Within a fit to the RPA's screening (on r2SCAN's bands), russellite Bi₂WO₆ is found to have an inverse range of the screening of 1.35 Å⁻¹.
B₂O₃-I was studied in a fit to the RPA's screening (on r2SCAN's bands), where its inverse range of the screening equals 1.48 Å⁻¹.
GaSI (space group Pca2₁) was studied in a fit to the RPA's screening (on r2SCAN's bands), where its inverse range of the screening equals 1.18 Å⁻¹.
Within a fit to the RPA's screening (on r2SCAN's bands), NaHgAs₇O₁₈ (space group R3m) is found to have an inverse range of the screening of 1.41 Å⁻¹.
Within a fit to the RPA's screening (on r2SCAN's bands), CaSc₂Te₄ (space group Pnma) is found to have an inverse range of the screening of 1.20 Å⁻¹.
Cu₂ZnSiTeSe₃ (space group Cm) was studied in a fit to the RPA's screening (on r2SCAN's bands), where its inverse range of the screening equals 1.23 Å⁻¹.